First-principles data

LDA run on tetragonal Ti3TaRu3Co (P4mm, #99) (remark: doubtful) finished: unit cell volume (Z = 1) = 109.8 Å³
SevenNet-l3i5 (machine-learned potential) run on Hf7NbN8 (C2/m) finished: unit cell volume = 371.5 Å³, number of formula units Z = 2